Calculated properties

Sc3Se4 (C2/m) by r²SCAN => energy above the hull (EAH) 0.0 meV/atom, crystal binding energy relative to isolated atoms 5.14 eV per atom, density of states at the Fermi level 0.34 per eV per atom, unrenormalized Sommerfeld coefficient γ0 5.60 mJ/(mol K²), density 4.66 g/cm3
MoVS3Se (Cm) by PBEsol+DMFT => γel 12.024 mJ/(mol K²)
NiMn5 (Amm2) by r²SCAN => energy above the hull (EAH) 25 meV/atom, crystal binding energy relative to isolated atoms 3.54 eV per atom, density of states at the Fermi level 0.46 per eV per atom, unrenormalized Sommerfeld coefficient γ0 6.48 mJ/(mol K²), density 6.88 g/cm3
Ag2PtSr6N (P21/c) by r²SCAN => energy above the hull (EAH) 76 meV/atom, crystal binding energy relative to isolated atoms 3.16 eV per atom, density of states at the Fermi level 0.65 per eV per atom, unrenormalized Sommerfeld coefficient γ0 15.2 mJ/(mol K²), density 4.98 g/cm3, heat of formation with spin-orbit effects included -0.443 eV per atom
Ce3PtIn11 (P4/mmm) by r²SCAN => energy above the hull (EAH) 0.0 meV/atom, crystal binding energy relative to isolated atoms 3.51 eV per atom, density of states at the Fermi level 0.56 per eV per atom, unrenormalized Sommerfeld coefficient γ0 19.7 mJ/(mol K²), density 8.29 g/cm3 [experiment: Sommerfeld coefficient 1210 mJ/(mol K²) (normal state, extrapolated to 0 K, specific heat)]
Li2AlO(BO3) (P21/c) by r²SCAN => lattice vibrational entropy at 50 K 4.0 J/(mol K), lattice vibrational entropy at 100 K 19.2 J/(mol K), lattice vibrational entropy at 200 K 61.6 J/(mol K), lattice vibrational entropy at 298 K 104.0 J/(mol K), lattice vibrational entropy at 600 K 208.8 J/(mol K), lattice vibrational entropy at 1000 K 300.8 J/(mol K)
NbGaSr2O6 (C2/m) by r²SCAN => lattice vibrational entropy at 50 K 14 J/(mol K), lattice vibrational entropy at 100 K 57 J/(mol K), lattice vibrational entropy at 200 K 147 J/(mol K), lattice vibrational entropy at 298 K 220 J/(mol K), lattice vibrational entropy at 600 K 374 J/(mol K), lattice vibrational entropy at 1000 K 496 J/(mol K)
TiRuPtAl (P4mm) by PET-OMAD-S (machine-learned potential) => third-law entropy at 298.15 K 120.96 J/(mol K)
Pd2Pt5Al (I4/mmm) by r²SCAN => energy above the hull (EAH) 0.0 meV/atom, crystal binding energy relative to isolated atoms 5.42 eV per atom, density of states at the Fermi level 0.87 per eV per atom, unrenormalized Sommerfeld coefficient γ0 16.40 mJ/(mol K²), density 16.93 g/cm3, heat of formation with spin-orbit effects included -0.382 eV per atom
Ti6VAl3 (P21/m) by r²SCAN => energy above the hull (EAH) 37 meV/atom, crystal binding energy relative to isolated atoms 4.64 eV per atom, density of states at the Fermi level 0.69 per eV per atom, unrenormalized Sommerfeld coefficient γ0 16.3 mJ/(mol K²), density 4.25 g/cm3
Ir4Ca2GeP3 (P-4m2) by r²SCAN => energy above the hull (EAH) 105 meV/atom, crystal binding energy relative to isolated atoms 5.52 eV per atom, density of states at the Fermi level 0.29 per eV per atom, unrenormalized Sommerfeld coefficient γ0 6.9 mJ/(mol K²), density 10.25 g/cm3, heat of formation with spin-orbit effects included -0.836 eV per atom
Nb3Rh3Pd2 (Immm) by r²SCAN => energy above the hull (EAH) 51 meV/atom, crystal binding energy relative to isolated atoms 5.91 eV per atom, density of states at the Fermi level 0.69 per eV per atom, unrenormalized Sommerfeld coefficient γ0 13.04 mJ/(mol K²), density 10.82 g/cm3
Mg6AlSn (P4/mmm) by r²SCAN => energy above the hull (EAH) 37 meV/atom, crystal binding energy relative to isolated atoms 2.21 eV per atom, density of states at the Fermi level 0.37 per eV per atom, unrenormalized Sommerfeld coefficient γ0 6.96 mJ/(mol K²), density 2.82 g/cm3, heat of formation with spin-orbit effects included -0.066 eV per atom
ordered Hf1.5Ti0.5Pd (P4mm) by PBEsol+DMFT => γel 5.430 mJ/(mol K²)
ordered ZnTe0.8Se0.2 (P3m1) by r2SCAN+rVV10, harmonic, at constant volume => constant-volume heat capacity at 298 K (r2SCAN, harmonic approximation) 48.0 J/(mol K)
Ba3Se (R-3m) by r2SCAN+rVV10 => energy above the hull (EAH) 79 meV/atom, crystal binding energy relative to isolated atoms 3.46 eV per atom, density of states at the Fermi level 0.94 per eV per atom, unrenormalized Sommerfeld coefficient γ0 8.88 mJ/(mol K²), density 3.85 g/cm3